PBE+D3(BJ) run on SnZnS₂ (No. 8) finished: unit cell volume (8 atoms) = 168.4 Å³
GFN1-xTB (tight binding) run on WTiS₂Se₂ (No. 187) finished: unit-cell volume (Z = 1) = 105.8 Å³
PBE+D3(BJ) run on VS2 (P-3m1) finished: volume of the conventional unit cell (3 atoms) = 47.82 Å³
r2SCAN meta-GGA run on Li2MgH4 (Cmmm) finished: cell volume V (Z = 2) = 141.5 Å³, volume per atom = 10.11 Å³
OFR2 run on ZrZnSn₂ (No. 123) finished: volume of the conventional unit cell = 82.73 Å³, number of formula units Z = 1
HSE06 hybrid DFT run on PbPr₂Se₄ (No. 122) finished: volume of the unit cell = 743.1 Å³, number of atoms in the cell = 28, volume per atom = 26.54 Å³
r2SCAN+rVV10 run on NbSe₃ (No. 11) finished: unit cell volume = 170.9 Å³, number of formula units Z = 2, volume per atom = 21.36 Å³
DFT (PBE) run on PbGeCO (No. 160) finished: cell volume (hexagonal axes, Z = 3) = 201.1 Å³, volume per atom = 16.76 Å³
DFT-LDA run on Cr₂Tl (No. 139) finished: volume of the conventional unit cell = 86.04 Å³, number of formula units Z = 2
r2SCAN meta-GGA run on Al₂NP (No. 156) finished: cell volume (8 atoms) = 120.1 Å³
PET-MAD-S 1.6+D3(BJ) (machine-learned potential) run on Zn₂SSe (No. 156) finished: unit cell volume = 83.31 Å³, number of formula units Z = 1, volume per atom = 20.83 Å³
HSE06 hybrid DFT run on BeGeN₂ (No. 26) finished: unit cell volume (8 atoms) = 72.96 Å³, volume per atom = 9.120 Å³
DFT (PBEsol) run on Na2InGaTe4 (Pmm2) finished: volume of the conventional unit cell = 284.7 Å³, number of formula units Z = 1
r2SCAN meta-GGA run on W₂CoNiAl₄ (No. 99) finished: volume of the unit cell = 107.1 Å³, number of atoms in the cell = 8
HSE06 hybrid DFT run on Mo₇RhNi₂ (No. 156) finished: unit cell volume = 143.9 Å³, number of atoms in the cell = 10
rVV10 run on C₂H₈N₆NiS₂ (No. 14) finished: cell volume (38 atoms) = 378.5 Å³, volume per atom = 9.961 Å³
r2SCAN meta-GGA run on ZrRuSn (No. 189) finished: unit-cell volume = 168.8 Å³, number of formula units Z = 3
r2SCAN+D4 run on HfPI (No. 59) finished: unit-cell volume (Z = 2) = 177.2 Å³, volume per atom = 29.54 Å³
SG4 run on Co₂Cu₃NiAl₆ (No. 6) finished: unit-cell volume (Z = 1) = 145.7 Å³
r2SCAN meta-GGA run on In₃Se₂S₂ (No. 166) finished: volume of the unit cell (hexagonal axes) = 590.9 Å³, number of formula units Z = 3, volume per atom = 28.14 Å³
r2SCAN meta-GGA run on MgCrPuO₆ (No. 14) finished: unit cell volume (36 atoms) = 428.8 Å³
r2SCAN meta-GGA run on NiIn3 (Cm) finished: volume of the unit cell (24 atoms) = 517.0 Å³
DFT (PBEsol) run on Ag₂AuSb₄ (No. 12) finished: unit-cell volume (14 atoms) = 338.3 Å³
DFT (PBE) run on zinc-blende MgSe (No. 216) finished: unit cell volume = 215.2 Å³, number of formula units Z = 4
vdW-DF-cx run on Zr₂MoAu (No. 123) finished: cell volume (Z = 1) = 74.75 Å³
HSE06 hybrid DFT run on Ti₂NiAl₈ (No. 123) finished: cell volume V = 168.3 Å³, number of formula units Z = 1
DFT (PBEsol) run on β-V₂N finished: volume of the conventional unit cell (Z = 3) = 91.48 Å³
HSE06 hybrid DFT run on TiZrSb (No. 139) finished: unit cell volume = 248.7 Å³, number of formula units Z = 4
r2SCAN+U run on Li₄Fe₃AlO₈ (No. 166) finished: cell volume V (hexagonal axes, Z = 3) = 426.2 Å³, volume per atom = 8.880 Å³
HSE06 hybrid DFT run on NbNi₃ (No. 194) finished: conventional cell volume = 95.41 Å³, number of atoms in the cell = 8
DFT (PBEsol) run on A15 Mo₃Ir finished: volume of the unit cell (Z = 2) = 120.8 Å³
DFT (PBEsol) run on CsVS₂ (No. 15) finished: unit cell volume (Z = 4) = 463.0 Å³